Q: What does r2SCAN+rVV10 give for TiSn2O6 [P42/mnm, tetragonal]?
A: The cell volume V (Z = 2) is 206.3 Å³ and the volume per atom is 11.46 Å³.